Calculated properties

ensemble Monte Carlo (on r2SCAN's valleys corrected by HSE06) gives trigonal As3Li5MgZn (P3m1) (bands: hse06, direction: fastest, kelvin: 300, field: 100, length: 50) a longitudinal electron mobility (∥ E, Monte Carlo) of 910 cm²/Vs.
ensemble Monte Carlo (on r2SCAN's valleys corrected by HSE06, with an input set by hand) predicts that tetragonal CsMg4P3 (P4/mmm) (bands: hse06, direction: fastest, kelvin: 300, field: 100, length: 50, height: 0.6) (remark: with an input chosen by hand) has a longitudinal electron mobility (∥ E, Monte Carlo) of 110 cm²/Vs.